Computed values

InAu₂Sn [F-43m, #216] by MACE-MPA-0 (machine-learned potential) -> cell volume V 352.7 Å³, number of formula units Z 4
TiMo₃ [Cmmm, #65] by GGA-PBEsol -> cell volume V (8 atoms) 122.9 Å³
FrLi₃S₂ [P-3m1, #164] by rSCAN -> cell volume V 203.1 Å³, number of atoms in the cell 6
ZrSi₅C₆ [P3m1, #156] by GFN1-xTB (tight binding) -> cell volume V (12 atoms) 146.1 Å³
NaCl-type BaSe by GGA-PBE -> cell volume V 297.5 Å³, number of atoms in the cell 8, volume per atom 37.18 Å³
beta-MnS by RPBE -> cell volume V (8 atoms) 173.5 Å³, volume per atom 21.69 Å³
ordered Hg₀.₅Zn₀.₅Se [R3m, #160] by PBE+D3(BJ) -> cell volume V (hexagonal axes) 313.9 Å³, number of atoms in the cell 12
Nb₁₆InPbSi₆C₈ [P-62m, #189] by r2SCAN meta-GGA -> cell volume V 1390 Å³, number of formula units Z 3
Si₃CGe₂ [Imm2, #44] by GGA-PBEsol -> cell volume V (Z = 2) 203.4 Å³
InGa₃Se₄ [P3m1, #156] by r2SCAN+rVV10 -> cell volume V 205.2 Å³, number of formula units Z 1, volume per atom 25.65 Å³
TiCl₄ [P2₁/c, #14] by HSE06+D3 -> cell volume V 578.2 Å³, number of formula units Z 4, volume per atom 28.91 Å³
Hf₂TiMnAl₃ [P6mm, #183] by optB86b-vdW -> cell volume V 115.9 Å³, number of atoms in the cell 7, volume per atom 16.56 Å³
As [R-3m, #166] by r2SCAN+D3(BJ) -> cell volume V (hexagonal axes) 699.6 Å³, number of atoms in the cell 24
InAl₄PAs₄ [Imm2, #44] by MACE-MPA-0 (machine-learned potential) -> cell volume V 477.6 Å³, number of formula units Z 2
Al₂S₃ [R32, #155] by vdW-DF3-opt2 -> cell volume V (hexagonal axes, Z = 42) 4271 Å³
TaNb₁₄Ge [P4/mmm, #123] by r2SCAN meta-GGA -> cell volume V (16 atoms) 286.1 Å³, volume per atom 17.88 Å³
Na₂AlGaS₃Te [P1, #1] by GGA-PBEsol -> cell volume V 197.2 Å³, number of formula units Z 1
AgIn4 [I41/a] by GGA-PBEsol -> cell volume V (20 atoms) 478.9 Å³
Sc₂ZrC₂ [R-3m, #166] by r2SCAN meta-GGA -> cell volume V (hexagonal axes, Z = 3) 244.0 Å³
RbCrSe₂ [R3m, #160] by r2SCAN meta-GGA -> cell volume V (hexagonal axes, 12 atoms) 298.6 Å³
Cr₂B₉P₁₃ [Amm2, #38] by r2SCAN meta-GGA -> cell volume V (48 atoms) 593.8 Å³
Zr₄C₂SbS [P-6m2, #187] by TM -> cell volume V 131.7 Å³, number of atoms in the cell 8
L12 TaIr₃ [Pm-3m, #221] by vdW-DF2 -> cell volume V 64.63 Å³, number of atoms in the cell 4
Ba₇SrZn₄S₁₂ [Pm, #6] by PET-MAD-S 1.6+D3(BJ) (machine-learned potential) -> cell volume V 621.9 Å³, number of formula units Z 1